Calculated properties

Compound, Symmetry, Method, Electronic specific-heat coefficient γ [mJ/(mol K²)]
BaCo2Ga2, I4/mmm, PBEsol+DMFT, 5.460